With r2SCAN+U, we obtain for InGeMoO<sub>6</sub> in P4<sub>2</sub>nm a n(In 5s) per atom summed over filled states of 0.5, an occupied In 5s band center relative to the valence band maximum of -5.63 eV, a n(In 5p) per atom summed over filled states of 0.7, an occupied In 5p band center relative to the valence band maximum of -4.16 eV, a n(Ge 4s) per atom summed over filled states of 0.6 and an occupied Ge 4s band center relative to the valence band maximum of -8.12 eV.
With r²SCAN, we obtain for CuAg<sub>6</sub>Au<sub>12</sub> in R-3 a n(Cu 3d) per atom summed over filled states of 9.8, a band center ε_3d − E<sub>F</sub> of occupied Cu states of -2.29 eV, a n(Ag 4d) per atom summed over filled states of 9.9, a band center ε_4d − E<sub>F</sub> of occupied Ag states of -4.68 eV, a n(Au 5d) per atom summed over filled states of 9.8 and a band center ε_5d − E<sub>F</sub> of occupied Au states of -4.35 eV.
Calculations on ThPb3 in Pm-3m with r²SCAN yield a n(Th 6d) per atom summed over filled states of 2.7, a band center ε_6d − E<sub>F</sub> of occupied Th states of -2.79 eV, a n(Th 5f) per atom summed over filled states of 0.6, a band center ε_5f − E<sub>F</sub> of occupied Th states of -1.00 eV, a n(Pb 6s) per atom summed over filled states of 1.6 and a band center ε_6s − E<sub>F</sub> of occupied Pb states of -8.60 eV.
Calculations on CaLaO(BO<sub>3</sub>) in Pnma with r²SCAN yield a n(O 2p) per atom summed over filled states of 5.0 and an occupied O 2p band center relative to the valence band maximum of -2.11 eV.
With r2SCAN+rVV10, we obtain for CH<sub>6</sub>N<sub>8</sub>O<sub>5</sub> in P2<sub>1</sub>/m a n(N 2p) per atom summed over filled states of 2.9 and an occupied N 2p band center relative to the valence band maximum of -4.68 eV.
Calculations on MnCo<sub>3</sub> in Immm with r²SCAN yield a n(Mn 3d) per atom summed over filled states of 5.8, a band center ε_3d − E<sub>F</sub> of occupied Mn states of -2.36 eV, a n(Co 3d) per atom summed over filled states of 7.7 and a band center ε_3d − E<sub>F</sub> of occupied Co states of -2.99 eV.
With r2SCAN+U, we obtain for EuAmZrTiO<sub>6</sub> in F-43m a n(Am 5f) per atom summed over filled states of 6.8, a band center ε_5f − E<sub>F</sub> of occupied Am states of -0.32 eV, a n(Zr 4d) per atom summed over filled states of 1.8, a band center ε_4d − E<sub>F</sub> of occupied Zr states of -6.30 eV, a n(Ti 3d) per atom summed over filled states of 1.9 and a band center ε_3d − E<sub>F</sub> of occupied Ti states of -6.13 eV.
With r²SCAN, we obtain for SrPt3Ge in P4/nmm a n(Pt 5d) per atom summed over filled states of 9.1, a band center ε_5d − E<sub>F</sub> of occupied Pt states of -3.05 eV, a n(Ge 4s) per atom summed over filled states of 1.5, a band center ε_4s − E<sub>F</sub> of occupied Ge states of -9.40 eV, a n(Ge 4p) per atom summed over filled states of 3.0 and a band center ε_4p − E<sub>F</sub> of occupied Ge states of -3.94 eV.
With r²SCAN, we obtain for alpha-GaPO4 in P3121 a n(O 2p) per atom summed over filled states of 5.0 and an occupied O 2p band center relative to the valence band maximum of -2.43 eV.
Calculations on LaInGeSe4 in P21 with r2SCAN+rVV10 yield a n(Ge 4s) per atom summed over filled states of 1.3, an occupied Ge 4s band center relative to the valence band maximum of -9.69 eV, a n(Ge 4p) per atom summed over filled states of 2.3, a n(Se 4p) per atom summed over filled states of 4.5 and an occupied Se 4p band center relative to the valence band maximum of -2.43 eV.
With r²SCAN, we obtain for K5H4Cl in R-3m a n(K 3p) per atom summed over filled states of 6.0, an occupied K 3p band center relative to the valence band maximum of -12.81 eV, a n(H 1s) per atom summed over filled states of 1.6, an occupied H 1s band center relative to the valence band maximum of -0.22 eV, a n(Cl 3p) per atom summed over filled states of 5.8 and an occupied Cl 3p band center relative to the valence band maximum of -2.29 eV.
Calculations on LiAc(SO<sub>4</sub>)<sub>2</sub> in P-3m1 with r²SCAN yield a n(Ac 6d) per atom summed over filled states of 1.0, an occupied Ac 6d band center relative to the valence band maximum of -3.85 eV, a n(Ac 5f) per atom summed over filled states of 0.4, an occupied Ac 5f band center relative to the valence band maximum of -3.20 eV, a n(S 3p) per atom summed over filled states of 1.2 and an occupied S 3p band center relative to the valence band maximum of -6.22 eV.